Simulation summary

Q: What does HSE06 give for Y2La2ON3 (Pm)?
A: The unit cell volume is 128.3 Å³ and the number of atoms in the cell is 8.

Q: What does LAK give for MgAgAs-type LuNiSb?
A: The unit-cell volume (Z = 4) is 252.0 Å³.

Q: What does r2SCAN+U give for VF2 (No. 31)?
A: The unit cell volume (Z = 10) is 381.9 Å³.

Q: What does r2SCAN give for ZrSnO4 (No. 65)?
A: The unit cell volume is 150.7 Å³, the number of formula units Z is 2 and the volume per atom is 12.56 Å³.

Q: What does SevenNet-l3i5 (machine-learned potential) give for Cu2ZnGeTeSe3 (No. 1)?
A: The unit cell volume is 190.6 Å³ and the number of atoms in the cell is 8.

Q: What does r2SCAN give for CuZr4S8 (F-43m)?
A: The unit-cell volume (Z = 4) is 1132 Å³.

Q: What does GFN1-xTB (tight binding) give for GaB5As6 (No. 25)?
A: The unit cell volume is 175.1 Å³ and the number of atoms in the cell is 12.

Q: What does r2SCAN give for Mg2RuCd (No. 44)?
A: The unit cell volume (Z = 2) is 137.4 Å³.

Task: estimate the MACE-MPA-0 (machine-learned potential) result for GeS2 (Pnnm).
Answer: volume of the conventional unit cell (6 atoms) 134.4 Å³

Task: estimate the PBEsol result for Al2SbP (I-42d).
Answer: cell volume (32 atoms) 823.9 Å³ and volume per atom 25.75 Å³

Q: What does PBEsol give for AlMo (I41/amd)?
A: The cell volume V (Z = 4) is 117.9 Å³.

Task: estimate the vdW-DF-C09 result for Tl2CuAgS2 (No. 115).
Answer: conventional cell volume (6 atoms) 130.3 Å³

Q: What does r2SCAN+rVV10 give for NaH2S2O7F (No. 2)?
A: The volume of the conventional unit cell is 336.4 Å³ and the number of atoms in the cell is 26.

Task: estimate the LDA result for SnI2 (C2/m).
Answer: unit cell volume (18 atoms) 645.5 Å³

Task: estimate the r2SCAN result for ScZr4Ru5 (No. 123).
Answer: cell volume (10 atoms) 171.5 Å³

Task: estimate the r2SCAN result for CaTiIr2Ge (I-4m2).
Answer: volume of the unit cell 184.8 Å³ and number of formula units Z 2